Sc5Ni2Bi (I4/mcm) by r2SCAN -> bandgap calculated with spin–orbit coupling (SOC) 0.00 eV
KAc(SO4)2 (P-1) by r2SCAN -> mean atoms-in-molecules (AIM) basin volume for K 18.4 Å^3, mean atoms-in-molecules (AIM) basin volume for Ac 21.2 Å^3, mean atoms-in-molecules (AIM) basin volume for S 3.4 Å^3, mean atoms-in-molecules (AIM) basin volume for O 15.1 Å^3